Computed values

PBE+U predicts that Zn<sub>2</sub>VSeO<sub>7</sub> (space group P2<sub>1</sub>) (remark: another spin order may be lower) has a magnetic moment of 1.0 μB per formula unit.
PBEsol predicts that CsZnAlS3 (space group Amm2) has a magnetic moment of 0.00 μB per formula unit.
r2SCAN predicts that Na<sub>2</sub>MgC<sub>4</sub> (space group P4<sub>2</sub>/nmc) has a magnetic moment per formula unit of 0.00 μB.
PBE predicts that KCo2Cd6In3 (space group P6/mmm) (remark: another spin order may be lower) has a net magnetic moment of 1.49 μB/formula unit.